First-principles data

DFT (r2SCAN) predicts that Ti3V13 (Amm2) has a states at the Fermi level per eV per atom of its element (Ti 3d) of 1.02 and a states at the Fermi level per eV per atom of its element (V 3d) of 1.01. r²SCAN with spin–orbit coupling gives Fe5NiIr4 (P4/mmm) a magnetic anisotropy energy of 1.3 meV per magnetic atom. DFT (r2SCAN) predicts that HfMoFe5Al3 (C2/m) has a shear modulus of 68 GPa and a Young's modulus of 174 GPa. DFT (r2SCAN) predicts that CoRhGe2 (Pmc21) has a states at the Fermi level of 0.24 per eV per atom.